Computed values

crystal, space group, system, theory, remark, result
orthorhombic Zn2NiSr, No. 63, -, r2SCAN meta-GGA, -, "optical dielectric constant (real part, 633 nm) -7.3; absorptive part ε2 of the complex permittivity for 633 nm light 12"
tetragonal Li3NaSiO4, No. 88, silicon vacancy, r²SCAN with HSE06 band edges, further charges may be stable, acceptor ionization energy (0/-1) 3.09 eV; charge-state transition level (0/-1) under the CBM 3.38 eV; charge-state transition level (-1/-2) referenced to the VBM 3.13 eV; charge-state transition level (-1/-2) under the CBM 3.34 eV; charge-state transition level (-2/-3) referenced to the VBM 3.70 eV; charge-state transition level (-2/-3) under the CBM 2.78 eV
Zn4TeSe3, P-43m, -, r2SCAN meta-GGA, signs depend on the cell's orientation, SHG coefficient d14 -27.4 pm/V
ZnRh2Se4, Fd-3m, "Se on Zn's site, in the growth that favours it most", r²SCAN with HSE06 band edges, further charges may be stable, "formation energy (charge +2, Fermi level at VBM) 1.19 eV; formation energy (charge 0, Fermi level at VBM) 1.59 eV"
cubic ZrCa6Se8, No. 225, "neutral calcium vacancy, relative to the pure elements, supercell of 30 atoms", PET-OMat-S+D3(BJ) (machine-learned potential), -, defect formation energy 6.3 eV
hexagonal BaAs, No. 189, -, r²SCAN+rVV10 and r²SCAN, signs depend on the cell's orientation, e11 coefficient -0.08 C/m2
triclinic SbI5Cl6, No. 2, -, r²SCAN+rVV10, -, hole mass 9° off the ab-plane normal 3.1 m_e; hole effective mass at 9° from the a axis 6.9 m_e
cubic Co6Ta2B, No. 225, -, r²SCAN+rVV10, -, N(E) within ~0.4 eV of EF 0.468 states/eV per atom; largest single-site spin moment (m_max) 0.265 μB